InAl2N3 (space group P-3m1), at 3 GPa; PBEsol on HSE06 bands + spin-orbit coupling; electron mobility at 300 K (mean over directions) 476.3 cm²/(V s); electron mobility at 300 K (in the basal plane) 455.3 cm²/(V s); electron mobility at 300 K (along c) 518.3 cm²/(V s); hole mobility at 300 K (mean over directions) 48.66 cm²/(V s); hole mobility at 300 K (in the basal plane) 31.70 cm²/(V s); hole mobility at 300 K (along c) 82.59 cm²/(V s)
BaAgSb (space group P6_3/mmc, hexagonal); PBEsol on HSE06 bands + spin-orbit coupling; electron mobility at 300 K (mean over directions) 147.2 cm²/(V s); electron mobility at 300 K (in the basal plane) 192.8 cm²/(V s); electron mobility at 300 K (along c) 55.75 cm²/(V s); hole mobility at 300 K (mean over directions) 954.9 cm²/(V s); hole mobility at 300 K (in the basal plane) 1294 cm²/(V s); hole mobility at 300 K (along c) 275.7 cm²/(V s)
WSSe (space group R3m, rhombohedral), +1% biaxial strain parallel to (0001); PBEsol on HSE06 bands + spin-orbit coupling (remark: doubtful); electron mobility at 300 K (mean over directions) 158.0 cm²/(V s); electron mobility at 300 K (in the strained plane, on average) 225.5 cm²/(V s)